Computed values

formula, space group, method, result, measured
Ag2Se, Pnma, r2SCAN, mass density 8.00 g/cc; ΔE vs. competing phases 9 meV per atom; E_coh 2.88 eV per atom, "Ag2Se (P212121): density = 8 g/cm³, cohesive energy = 2.91 eV per atom (heats of formation)"
BaBe2(BO3)2, C2, r2SCAN, mass density 3.76 g/cc; ΔE vs. competing phases 65 meV per atom; E_coh 6.44 eV per atom, -
SnBaNa2S4, Fddd, PBE, mass density 3.27 g/cc; ΔE vs. competing phases -6 meV per atom; E_coh 3.62 eV per atom, "SnBaNa2S4 (tetragonal, I-42d): density = 3.498 g/cm³ (single crystal, calculated from X-ray cell)"
Zn2Mn3O8, R-3m, PBE, mass density 5.05 g/cc; ΔE vs. competing phases 72 meV per atom; E_coh 4.54 eV per atom, Zn2Mn3O8 (ordered spinel): density = 5.06 g/cm³ (X-ray density)
PtCs4CO3, P-6m2, r2SCAN+rVV10, mass density 5.48 g/cc; ΔE vs. competing phases 37 meV per atom; E_coh 4.13 eV per atom, -
TiLaSbO6, P312, r2SCAN, mass density 5.48 g/cc; ΔE vs. competing phases 8 meV per atom; E_coh 5.98 eV per atom, -
ThSb3, P4/nmm, r2SCAN+rVV10, mass density 8.51 g/cc; ΔE vs. competing phases 99 meV per atom; E_coh 4.29 eV per atom; D(EF) 0.38 per eV per atom, -
Al4Pt3, P4/mmm, r2SCAN, mass density 10.55 g/cc; ΔE vs. competing phases 146 meV per atom; E_coh 5.43 eV per atom; D(EF) 0.36 per eV per atom, -
ordered Na2.5Li0.5Bi, R3m, r2SCAN+rVV10, mass density 4.38 g/cc; ΔE vs. competing phases 23 meV per atom; E_coh 2.05 eV per atom, -
SrZnSb2, Imm2, r2SCAN, mass density 5.84 g/cc; ΔE vs. competing phases -2 meV per atom; E_coh 2.77 eV per atom; D(EF) 0.051 per eV per atom, -
BaAlF5, P212121, r2SCAN, mass density 4.59 g/cc; ΔE vs. competing phases -6 meV per atom; E_coh 5.50 eV per atom, "density = 4.53 g/cm³ (α, orthorhombic, powder)"
Be2LiNaF6, C2/c, r2SCAN+rVV10, mass density 2.80 g/cc; ΔE vs. competing phases -14 meV per atom; E_coh 4.98 eV per atom, -